{"compound": "LiNbO2", "space_group": "P63/mmc", "method": "r2SCAN", "theoretical density at a temperature of 300 K [g/cm3]": 5.66, "static bulk modulus [GPa]": 158, "bulk modulus at 0 K [GPa]": 151, "bulk modulus at room temperature [GPa]": 148, "C_p(300 K) [J/(mol K)]": 76.0, "gravimetric heat capacity (T = 300 K) [J g⁻¹ K⁻¹]": 0.577}